Calculated properties

| formula | space group | case | theory | result |
|---|---|---|---|---|
| BaTlBr3 | Cmcm, no. 63 | - | r2SCAN+rVV10 | avg. Bader charge (Tl) 0.71 e; avg. Bader charge (Ba) 1.55 e; avg. Bader charge (Br) -0.75 e |
| DySm3Li4Te8 | R-3m, no. 166 | - | r2SCAN+rVV10 | ΔEf -1.53 eV/atom |
| WTe3O9(0001) slab | P6_3, no. 173 | - | r2SCAN+rVV10 | γ_surf 0.52 J/m² |
| MoNb2Si2 | P4/mbm, no. 127 | - | PET-OMat-S (machine-learned potential) | frequency of the lowest Γ-point optical mode (negative values denote imaginary frequencies) 117.1 cm^-1 |
| HfMnF6 | C2/m, no. 12 | - | r2SCAN+U+rVV10 | m*e (∥ layers) 0.62 m_e; n-type DOS effective mass 0.42 m_e; electron effective density of states (Nc) at room temperature 6.8e+18 cm^-3; ΔE to next CB (same spin) 0.97 eV; energy of the opposite-spin conduction band minimum above the CBM 0.30 eV; effective mass of a hole (m*h) 2.2 m_e |
| Ag2SbCl8 | C2/m, no. 12 | - | r2SCAN+rVV10 | L* (CIELAB colour) 53; color coordinate a* 4; CIELAB b* (+ yellow, − blue) 19; chroma C* 19 |
| Al2CeLaO6 | P4/mmm, no. 123 | - | r2SCAN+U shifted to the HSE06 gap | RI (long-wavelength limit) 2.00; ε∞ 4.01; n at 589 nm 2.03; long-wavelength birefringence 0.000; birefringence Δn at 589 nm 0.000; V-number 49 |
| AgCaSr3 | Cm, no. 8 | - | r2SCAN | density of states at the Fermi level 0.91 per eV per atom |
| C36H30Cl4O2P2Ti | P-1 | - | r2SCAN+rVV10 | zz component of the O electric-field-gradient tensor in its principal axis system 10.2 ×10²¹ V/m²; oxygen electric field gradient (EFG) asymmetry parameter 0.01; magnitude of CQ(O) 6.31 MHz; highest ν_NQR(O) 1.89 MHz |
| Ga2AlGe | P4/mmm, no. 123 | - | MS-B86bl | ΔEf 0.06 eV/atom |
| rock-salt PbTe | Fm-3m, no. 225 | H interstitial defect | r2SCAN+rVV10 with HSE06 band edges | transition level ε(+1/-1) measured from the VBM 0.74 eV; transition level ε(+1/-1) measured down from the CBM 0.41 eV |
| ScNiTe | F-43m, no. 216 | - | a learned potential, on a structure that the potential relaxed and DFT didn't | volume of the MLFF-optimized structure without DFT optimization 18.60 A^3/atom; MLIP formation energy (MLIP-relaxed structure, no DFT relaxation) -0.750 eV/atom; energy relative to competing phases from a machine-learning potential, on a geometry optimized with the potential but not with DFT 232 meV atom⁻¹ |
| La2MgCoZn | P4/mmm | - | r2SCAN | ρλ figure of merit along the worst transport axis 17.4 ×10⁻¹⁶ Ω m² |
| TiSrGeO5 | P2_1/c, no. 14 | hole carriers | r2SCAN + spin-orbit coupling | 300 K Seebeck coefficient when doped to 1e+18 carriers per cubic centimeter 732 uV/K; 300 K Seebeck coefficient when doped to 1e+19 carriers per cubic centimeter 534 uV/K; 300 K Seebeck coefficient when doped to 1e+20 carriers per cubic centimeter 337 uV/K; 300 K Seebeck coefficient when doped to 1e+21 carriers per cubic centimeter 153 uV/K |
| GaCu2SrSe4 | I-42m, no. 121 | - | r2SCAN | width of the hyperbolic region 0.00 eV; mean imaginary part of the interband dielectric function from 800 to 2500 nm 4.5 |
| Ti3InC | Cmmm | on the lattice of Ti3InN | r2SCAN | N(E) within ~0.2 eV of EF 0.522 states/eV per atom |